P1 Sb3 Si1 Sn1 Zn2 (P1, No. 1) was studied in PET-MAD-S 1.6 (machine-learned potential), where its volume of the conventional unit cell equals 215.7 Å³, its number of formula units Z equals 1 and its volume per atom equals 26.96 Å³.
As1 Ga1 Pd4 (Pnma, No. 62) was studied in DFT-r2SCAN, where its volume of the conventional unit cell (Z = 4) equals 364.8 Å³.
Ge1 Ta1 Ti2 (Fm-3m, No. 225) was studied in MACE-MPA-0 (machine-learned potential), where its volume of the conventional unit cell equals 248.8 Å³, its number of formula units Z equals 4 and its volume per atom equals 15.55 Å³.
Within r2SCANh, orthorhombic BaBr2 (Pnma, No. 62) is found to have a volume of the conventional unit cell of 414.8 Å³ and a number of atoms in the cell of 12.
Within r2SCAN+rVV10, Ge1 Se5 Y5 (C2/m, No. 12) is found to have a volume of the conventional unit cell of 572.7 Å³ and a number of formula units Z of 2.
LiSnBr3 (P21/m) was studied in optB88-vdW, where its volume of the conventional unit cell equals 313.8 Å³ and its number of formula units Z equals 2.
Within DFT-r2SCAN, chalcopyrite LiAlTe2 is found to have a volume of the conventional unit cell of 482.6 Å³, a number of formula units Z of 4 and a volume per atom of 30.16 Å³.
CsAgSiTe3 (P2221) was studied in DFT-r2SCAN, where its volume of the conventional unit cell equals 421.7 Å³ and its number of atoms in the cell equals 12.
Within DFT-r2SCAN, N1 P3 Zn6 (P4_2/nmc, No. 137) is found to have a volume of the conventional unit cell of 666.8 Å³, a number of formula units Z of 4 and a volume per atom of 16.67 Å³.
Within DFT-r2SCAN, Mg1 S5 Sn4 (I4/m, No. 87) is found to have a volume of the conventional unit cell of 479.3 Å³, a number of formula units Z of 2 and a volume per atom of 23.96 Å³.
Rb3VTe4 (I-43m) was studied in DFT-PBEsol, where its volume of the conventional unit cell equals 639.7 Å³ and its number of atoms in the cell equals 16.
Within DFT-HSE06, As1 P3 Si1 Sn1 Zn2 (P1, No. 1) is found to have a volume of the conventional unit cell of 172.1 Å³ and a number of atoms in the cell of 8.
Within DFT-r2SCAN, LaCu4Ga8 (I4/mmm) is found to have a volume of the conventional unit cell of 409.8 Å³ and a number of formula units Z of 2.
B2 Mo1 Ti2 (P4/mbm, No. 127) was studied in BEEF-vdW, where its volume of the conventional unit cell equals 115.3 Å³ and its number of atoms in the cell equals 10.
Within PET-MAD-S 1.6 (machine-learned potential), Nb1 Sb1 V2 (Ama2, No. 40) is found to have a volume of the conventional unit cell of 257.6 Å³ and a number of formula units Z of 4.
As1 B2 Hf2 (R-3m, No. 166) was studied in vdW-DF3-opt2, where its volume of the conventional unit cell (hexagonal axes, Z = 3) equals 201.0 Å³ and its volume per atom equals 13.40 Å³.